{"compound": "a-O₄₅.₄₅Hf₁₈.₁₈Si₁₈.₁₈N₁₈.₁₈", "system": "Ni_Si", "method": "HSE06", "remark": "this method missed its lab check in oxides; a learned potential made the glass", "standard deviation over sites of the vertical level above valence band (charge -1 to -2) [eV]": 0.18, "standard deviation over sites of the vertical level above valence band (charge -2 to -1) [eV]": 0.33, "standard deviation over sites of the vertical level above valence band (charge -3 to -2) [eV]": 0.56}